Calculated properties

At the r2SCAN+rVV10 level, tetragonal Ga3Fe4 in I4/mmm (at the lattice parameters of Fe4Al3) shows a magnetic moment of 1.39 μB per atom.
At the r2SCAN with HSE06 band edges level, a Mg-for-Al substitution (Mg_Al) in monoclinic Al2Cu2TeSe3 in C2 (under the most favorable growth conditions for the defect) shows a formation energy with Fermi level at valence band top (charge 0) of 1.33 eV and a formation energy with Fermi level at valence band top (charge -1) of 1.41 eV.
At the HSE level, C16H8F4N2S2 in P21/c shows a calculated least direct gap of 3.93 eV and a calculated band gap with spin-orbit coupling of 3.81 eV.
According to r²SCAN, orthorhombic RhZnSr2O5 in Cmc21 has a nearest neighbours (Zn–O) of 1.87 Å, a nearest neighbours (Rh–O) of 1.98 Å and a nearest neighbours (Sr–O) of 2.45 Å.
According to r2SCAN+U and HSE06, Sr8V6O19 in C2 (remark: signs depend on the cell's orientation) has a piezoelectric strain coefficient (d14) of 0.2 pC/N, a piezoelectric strain coefficient (d16) of 1.3 pC/N, a piezoelectric strain coefficient (d21) of -0.2 pC/N, a piezoelectric strain coefficient (d22) of 2.5 pC/N, a piezoelectric strain coefficient (d23) of -0.3 pC/N and a piezoelectric strain coefficient (d25) of 0.2 pC/N.
At the r2SCAN+rVV10 level, triclinic AuKH2Cl8 in P-1 shows a hole mass (at 18° from a) of 2.9 m_e, a hole mass (along [1−1−1]) of 7.9 m_e and a hole mass (at 6° from [11−1]) of 9.7 m_e.
At the r²SCAN level, Hf2GeAs3 in P-4m2 shows a volume of 18.6 Å³ per atom.
At the r2SCAN+D4 level, a neutral Mg-on-Zn antisite in Mg4LaZn in Pmma (24-atom cell, from the pure elements) (remark: doubtful: it includes the strain energy of another functional's geometry) shows a formation energy of 0.80 eV.
At the r²SCAN level, HoIr2Si2 in I4/mmm shows an electrons per atom (filled shells, Ho 5d) of 2.2, a band centre from the Fermi level (filled shells, Ho 5d) of -3.36 eV, an electrons per atom (filled shells, Ir 5d) of 8.1, a band centre from the Fermi level (filled shells, Ir 5d) of -3.89 eV, an electrons per atom (filled shells, Si 3p) of 2.8 and a band centre from the Fermi level (filled shells, Si 3p) of -4.75 eV.
At the r²SCAN level, trigonal HgCa2Tl3F9 in P-3m1 shows an electron effective mass of 0.97 electron masses.
According to HSE, rhombohedral Pb3In2S3Te3 in R3m has a density of states within about 0.4 eV of the Fermi level of 0.213 states/eV per atom.
At the r2SCAN+D3(BJ) level, monoclinic NbSc2LiO6 in P21/c shows a calculated band gap of 3.90 eV.
At the HSE level, MgCuSTe in P4/mmm (at 4.5 GPa) shows a volume of 18.7 Å³ per atom.
At the r2SCAN+rVV10 level, plumboselite (Pb3O5Se) in Cmc21 shows an electron mass (along c) of 0.85 m_e, an electron mass (along b) of 0.94 m_e and an electron mass (along a) of 1.5 m_e.
At the r2SCAN+rVV10 level, BiCl in C2/m shows a volume of 31.2 Å³ per atom.
At the r2SCAN+rVV10 with HSE06 band edges level, PtSe2/In2Se3-oct bilayer (remark: this method failed a lab check: barrier for holes) shows a hole barrier from the lower sheet into the upper of -0.944 eV.